Calculated properties

Formula  Space group  Theory  Result
Ba<sub>2</sub>AuAg<sub>3</sub>Ge<sub>4</sub>  P-4m2  PET-OMAD-S (machine-learned potential)  unit cell volume (10 atoms) 222.4 Å³
cubic tin monoselenide  P2<sub>1</sub>3  r2SCAN+rVV10  cell volume V (Z = 32) 1773 Å³
Hf<sub>5</sub>S<sub>8</sub>  C2/m  r2SCAN meta-GGA  cell volume (26 atoms) 542.4 Å³
Zr<sub>5</sub>Cd<sub>2</sub>C<sub>3</sub>  R-3m  HSE06 hybrid DFT  volume of the unit cell (hexagonal axes) 518.1 Å³; number of atoms in the cell 30
Hf<sub>2</sub>GaSi<sub>2</sub>  C2/m  DFT (PBEsol)  unit-cell volume 164.8 Å³; number of atoms in the cell 10; volume per atom 16.48 Å³
Rh<sub>4</sub>AuIn<sub>3</sub>  P4/mmm  PET-OMat-S (machine-learned potential)  conventional cell volume (Z = 1) 133.9 Å³; volume per atom 16.73 Å³
Na4WO2N2  P-1  r2SCAN meta-GGA  volume of the conventional unit cell 270.2 Å³; number of formula units Z 2
LiRh<sub>4</sub>ZnGa<sub>2</sub>  P4/mmm  DFT (PBEsol)  volume of the unit cell (8 atoms) 103.5 Å³